DFT results

According to r2SCAN, CoGa$_{3}$ [P4$_{2}$/mnm] has a unit cell volume (16 atoms) of 244.5 Å³.